Simulation summary

1. SrAuZn₂Al in I4mm, No. 107: r2SCAN L* 88, CIELAB a* 3, color parameter b* 4, CIELAB chroma 5
2. Zr₅AgIn₄ in P4/mmm, No. 123: r2SCAN average interband ε₂ between 800 and 2500 nm 34
3. ordered Mg₀.₄Zn₀.₆S in Imm2, No. 44: r2SCAN theoretical band-gap energy 3.12 eV
4. Ba₄Ti₃O₁₀ in Fmm2, No. 42: r2SCAN mass per unit volume 5.95 g/cc, signed distance to the hull of all other phases (positive above) 4 meV/atom, atomization energy per atom 6.32 eV/atom